Simulation summary

Sc2AlF9 (P-3m1) | DFT-HSE06 | mean atomic volume: 14.8 Å3/atom
Cd4MgZnSe5Te (Cm) | DFT-r2SCAN | mean atomic volume: 28.4 Å3/atom
ordered In0.25Al0.75Te0.5S0.5 (Cm) | HSE06+D3 | mean atomic volume: 27.4 Å3/atom
Al6Si5 (R-3c), -0.8% biaxial strain in the (0001) plane | WC | mean atomic volume: 18.9 Å3/atom